Simulation summary

We ran DFT-r2SCAN on NiCu5Ga2 (P4/mmm, no. 123) and found that its D(E_F) is 0.37 per eV per atom. We ran DFT-r2SCAN on FeNiSi2 (Cm, no. 8) and found that its D(E_F) is 0.14 per eV per atom. When Nb4Cr2Al3C3 (C2/c, no. 15) is calculated with DFT-r2SCAN, the D(E_F) is 0.34 per eV per atom. We ran DFT-r2SCAN on VIrPt2 (P4/mmm) and found that its D(E_F) is 0.93 per eV per atom. We ran DFT-r2SCAN on Ca2Mg3 (P4/mmm, no. 123) and found that its D(E_F) is 0.68 per eV per atom. We ran DFT-r2SCAN on Sc5SiS5 (C2/m) and found that its D(E_F) is 0.21 per eV per atom. We ran DFT-r2SCAN on Sc2RuRh (P4/mmm, no. 123) and found that its D(E_F) is 0.49 per eV per atom. When La6Mg4Pd13 (Im-3m, no. 229) is calculated with DFT-r2SCAN, the D(E_F) is 0.32 per eV per atom. We ran DFT-r2SCAN on Ca2MnPt2 (Immm) and found that its D(E_F) is 0.47 per eV per atom. When TbNiSn (Pnma) is calculated with DFT-r2SCAN, the D(E_F) is 0.56 per eV per atom. We ran DFT-r2SCAN on La2Pd3Ag (Pnma, no. 62) and found that its D(E_F) is 0.54 per eV per atom. We ran DFT-r2SCAN on Y12Co6Zn (Im-3, no. 204) and found that its D(E_F) is 0.99 per eV per atom. When Zr3Fe8Ga (R3m) is calculated with DFT-r2SCAN, the D(E_F) is 0.56 per eV per atom. We ran DFT-r2SCAN on La2Mg3Cu9 (C222, no. 21) and found that its D(E_F) is 0.42 per eV per atom. We ran DFT-r2SCAN on Ca4HfTa3N8 (R-3m, no. 166) and found that its D(E_F) is 0.26 per eV per atom. When La2ScIn (P21/m, no. 11) is calculated with DFT-r2SCAN, the D(E_F) is 0.77 per eV per atom. When La3ScIn2 (Cmmm, no. 65) is calculated with DFT-r2SCAN, the D(E_F) is 0.89 per eV per atom. We ran DFT-r2SCAN on NdMgNi4H7 (F-43m, no. 216) and found that its D(E_F) is 0.35 per eV per atom. When Ca2PdAs2 (C2/m, no. 12) is calculated with DFT-r2SCAN, the D(E_F) is 0.21 per eV per atom. We ran DFT-r2SCAN on cubic perovskite CsYbF3 (Pm-3m) and found that its D(E_F) is 0.28 per eV per atom. We ran DFT-r2SCAN on FePd12Ga3 (P4/mmm, no. 123) and found that its D(E_F) is 0.75 per eV per atom. When TiPt6Sb (P4/mmm, no. 123) is calculated with DFT-r2SCAN, the D(E_F) is 0.65 per eV per atom. We ran r²SCAN+rVV10 on ScZr2Te4 (C2/m, no. 12) and found that its D(E_F) is 0.46 per eV per atom. When Ba6RhAg2Au (P21/c, no. 14) is calculated with DFT-r2SCAN, the D(E_F) is 0.65 per eV per atom.